monolayer ZrSe2 on TaC(100) by r2SCAN+rVV10 -> W_ad (unrelaxed) 1.056 J/m2, interface distance d 2.80 Å, contact work function 3.713 eV, sheet-induced vacuum level shift 1.290 eV
Ru(0001) contact to BiOCl monolayer by r2SCAN+rVV10 -> W_ad (unrelaxed) 0.580 J/m2, interface distance d 2.508 Å, contact work function 5.161 eV, sheet-induced vacuum level shift -0.755 eV
Ag(110) contact to WS2 monolayer by r2SCAN+rVV10 -> W_ad (unrelaxed) 0.698 J/m2, interface distance d 2.53 Å, contact work function 4.12 eV
VS2 contact to InSe monolayer by r2SCAN+rVV10 -> W_ad (unrelaxed) 0.258 J/m2, interface distance d 3.32 Å, contact work function 5.68 eV, sheet-induced vacuum level shift -0.258 eV
Sb(0001) contact to h-BN monolayer by r2SCAN+rVV10 -> W_ad (unrelaxed) 0.223 J/m2, interface distance d 3.631 Å, contact work function 4.284 eV, sheet-induced vacuum level shift -0.238 eV
monolayer GeSe on Cu(110) by r2SCAN+rVV10 (remark: the sheet didn't stay whole) -> W_ad (unrelaxed) 1.90 J/m2, interface distance d 2.01 Å, contact work function 4.50 eV
W(110) contact to h-BN monolayer by r2SCAN+rVV10 -> W_ad (unrelaxed) 1.886 J/m2, contact work function 5.077 eV, sheet-induced vacuum level shift -1.255 eV
Mg(10-10) contact to PtSe2 monolayer by r2SCAN+rVV10 -> W_ad (unrelaxed) 0.856 J/m2, interface distance d 2.02 Å, contact work function 3.79 eV
CoSi2(111) contact to ZrNCl monolayer by r2SCAN+rVV10 -> W_ad (unrelaxed) 0.296 J/m2, interface distance d 3.209 Å, contact work function 5.063 eV, sheet-induced vacuum level shift -0.127 eV
TiS2 contact to BiOBr monolayer by r2SCAN+rVV10 -> W_ad (unrelaxed) 0.220 J/m2, interface distance d 3.32 Å, contact work function 5.97 eV, sheet-induced vacuum level shift -0.116 eV
monolayer Sb2Te3 on Ni(111) by r2SCAN+rVV10 -> W_ad (unrelaxed) 1.564 J/m2, interface distance d 2.136 Å, contact work function 4.973 eV, sheet-induced vacuum level shift -0.543 eV
HfN(100) contact to ZrS3 monolayer by r2SCAN+rVV10 (remark: the sheet didn't stay whole) -> W_ad (unrelaxed) 4.634 J/m2, interface distance d 2.515 Å, contact work function 2.309 eV, sheet-induced vacuum level shift 2.486 eV
monolayer Bi2Se3 on NiSi2(111) by r2SCAN+rVV10 -> W_ad (unrelaxed) 0.560 J/m2, interface distance d 2.57 Å, contact work function 4.412 eV, sheet-induced vacuum level shift 0.235 eV
monolayer PtS2 on Ti(11-20) by r2SCAN+rVV10 (remark: the sheet didn't stay whole) -> W_ad (unrelaxed) 10.359 J/m2, interface distance d 0.569 Å, contact work function 3.348 eV, sheet-induced vacuum level shift 2.148 eV
monolayer SnSe2 on Sn(101) by r2SCAN+rVV10 -> W_ad (unrelaxed) 0.811 J/m2, interface distance d 2.213 Å, contact work function 4.341 eV, sheet-induced vacuum level shift 0.724 eV
Pb(111) contact to GaSe monolayer by r2SCAN+rVV10 -> W_ad (unrelaxed) 0.306 J/m2, interface distance d 3.49 Å, contact work function 3.819 eV, sheet-induced vacuum level shift 0.106 eV
Zn(0001) contact to MoTe2 monolayer by r2SCAN+rVV10 -> W_ad (unrelaxed) 0.486 J/m2, interface distance d 3.323 Å, contact work function 4.246 eV, sheet-induced vacuum level shift -0.072 eV
monolayer MoTe2 on Ga(010) by r2SCAN+rVV10 -> W_ad (unrelaxed) 0.623 J/m2, interface distance d 2.724 Å, contact work function 4.848 eV, sheet-induced vacuum level shift -0.686 eV
TaS2 contact to GeS monolayer by r2SCAN+rVV10 -> W_ad (unrelaxed) 0.376 J/m2, interface distance d 2.97 Å, contact work function 6.10 eV, sheet-induced vacuum level shift -0.725 eV
Co(0001) contact to SnSe monolayer by r2SCAN+rVV10 (remark: the sheet didn't stay whole) -> W_ad (unrelaxed) 2.72 J/m2, contact work function 5.11 eV, sheet-induced vacuum level shift -0.0491 eV
monolayer WSe2 on Al(100) by r2SCAN+rVV10 -> W_ad (unrelaxed) 0.376 J/m2, interface distance d 3.35 Å, contact work function 4.37 eV, sheet-induced vacuum level shift -0.0293 eV
Al(110) contact to HfSe2 monolayer by r2SCAN+rVV10 -> W_ad (unrelaxed) 0.638 J/m2, interface distance d 2.58 Å, contact work function 4.09 eV
Pb(111) contact to SnS2 monolayer by r2SCAN+rVV10 -> W_ad (unrelaxed) 0.508 J/m2, interface distance d 2.99 Å, contact work function 3.89 eV, sheet-induced vacuum level shift 1.21 eV
TiN(110) contact to PdSe2 monolayer by r2SCAN+rVV10 (remark: the sheet didn't stay whole) -> W_ad (unrelaxed) 2.009 J/m2, interface distance d 2.223 Å, contact work function 3.059 eV, sheet-induced vacuum level shift 1.670 eV
monolayer GeSe on Ti(11-20) by r2SCAN+rVV10 (remark: the sheet didn't stay whole) -> W_ad (unrelaxed) 6.21 J/m2, contact work function 3.28 eV, sheet-induced vacuum level shift 1.46 eV
Co(0001) contact to MoTe2 monolayer by r2SCAN+rVV10 -> W_ad (unrelaxed) 1.212 J/m2, interface distance d 2.498 Å, contact work function 5.151 eV, sheet-induced vacuum level shift -0.883 eV
CoSi2(111) contact to PtSe2 monolayer by r2SCAN+rVV10 -> W_ad (unrelaxed) 0.724 J/m2, interface distance d 2.51 Å, contact work function 5.24 eV, sheet-induced vacuum level shift -0.389 eV
Mo(110) contact to SnSe monolayer by r2SCAN+rVV10 (remark: the sheet didn't stay whole) -> W_ad (unrelaxed) 3.47 J/m2, contact work function 4.69 eV, sheet-induced vacuum level shift -0.213 eV
TiN(110) contact to GeS monolayer by r2SCAN+rVV10 (remark: the sheet didn't stay whole) -> W_ad (unrelaxed) 3.04 J/m2, interface distance d 2.06 Å, contact work function 3.06 eV, sheet-induced vacuum level shift 1.50 eV
TaC(100) contact to h-BN monolayer by r2SCAN+rVV10 -> W_ad (unrelaxed) 0.435 J/m2, interface distance d 3.378 Å, contact work function 3.556 eV, sheet-induced vacuum level shift -0.506 eV
CoSi2(111) contact to SnSe monolayer by r2SCAN+rVV10 (remark: the sheet didn't stay whole) -> W_ad (unrelaxed) 1.034 J/m2, interface distance d 2.433 Å, contact work function 5.291 eV, sheet-induced vacuum level shift -0.850 eV
monolayer α-In2Se3 (octahedral In down) on Mg(10-10) by r2SCAN+rVV10 (remark: the sheet didn't stay whole) -> W_ad (unrelaxed) 6.00 J/m2, interface distance d 0.188 Å, contact work function 3.73 eV, sheet-induced vacuum level shift 1.08 eV